Calculated properties

- Ag2F3 in C2/c: r2SCAN meta-GGA unit cell volume 292.4 Å³, number of formula units Z 4